* cubic copper tantalum telluride (P-43m, No. 215): HSE06 unit cell volume 218.8 Å³, number of formula units Z 1
* CoPt2Cu (P4/mmm): PET-OMat-S (machine-learned potential) unit cell volume 54.63 Å³, number of formula units Z 1
* tetragonal MoPt7 (I4/mmm, No. 139): PBEsol unit-cell volume (16 atoms) 240.0 Å³
* rhombohedral CdHfF6 (R-3, No. 148): r²SCAN (remark: doubtful: it relaxed to a cell whose proportions differ from the given one's by over 8%) unit-cell volume (hexagonal axes, Z = 3) 382.0 Å³
* β-cristobalite silicon(IV) oxide (I-42d, No. 122): non-SCC DFTB (tight binding) unit cell volume 169.0 Å³, number of atoms in the cell 12
* rhombohedral InNbO3 (R3m, No. 160): r²SCAN unit cell volume (hexagonal axes) 205.8 Å³, number of atoms in the cell 15
* tetragonal Mn2CoAl (P4mm, No. 99): r²SCAN unit cell volume (Z = 1) 51.61 Å³
* tetragonal niobium monoarsenide (I41md, No. 109): revPBE0 volume of the conventional unit cell (8 atoms) 138.2 Å³
* cubic NaCu3TiS4 (P-43m, No. 215): PBE unit cell volume (Z = 1) 181.3 Å³
* trigonal barium silicide: HSE06 cell volume V (3 atoms) 76.22 Å³
* monoclinic Pb2VO2(SeO3)2Cl (P21, No. 4): SCAN conventional cell volume (Z = 2) 439.9 Å³
* trigonal Y3ScIn4Al4N12 (P3m1, No. 156): SevenNet-0+D3(BJ) (machine-learned potential) unit cell volume (24 atoms) 278.7 Å³
* Ca2VI6 (P-31m): HSE06+D3 conventional cell volume 354.0 Å³, number of formula units Z 1
* 4H-metallic silver: LDA cell volume V (4 atoms) 64.10 Å³, volume per atom 16.02 Å³
* monoclinic WMo3 (P2/m, No. 10): SevenNet-l3i5 (machine-learned potential) volume of the conventional unit cell 64.05 Å³, number of formula units Z 1
* rhombohedral LiRuF6 (R-3, No. 148): HSE06 unit cell volume (hexagonal axes) 330.1 Å³, number of atoms in the cell 24
* trigonal Cd5Zr2S4Cl10 (P-3m1, No. 164): HSE06+D3 volume of the conventional unit cell 491.8 Å³, number of formula units Z 1, volume per atom 23.42 Å³
* orthorhombic PtRh2Zn (Cmmm, No. 65): PBEsol unit cell volume 110.6 Å³, number of formula units Z 2
* rhombohedral NaTaN2 (R-3m, No. 166): PBE volume of the conventional unit cell (hexagonal axes) 145.7 Å³, number of formula units Z 3, volume per atom 12.14 Å³
* Pb3HgTe4 (C2/m): PBEsol volume of the unit cell 508.5 Å³, number of atoms in the cell 16
* VWIr10 (Imm2): SG4 unit cell volume 337.0 Å³, number of atoms in the cell 24
* WN (P63/mmc): PBEsol volume of the conventional unit cell (8 atoms) 79.81 Å³, volume per atom 9.976 Å³
* monoclinic Sb2SiS5 (P21/c, No. 14): r2SCAN+rVV10 unit cell volume (32 atoms) 862.7 Å³, volume per atom 26.96 Å³
* Sc4TiSe3 (Cmmm): HSE06 (remark: not the ground state) conventional cell volume 339.1 Å³, number of atoms in the cell 16, volume per atom 21.19 Å³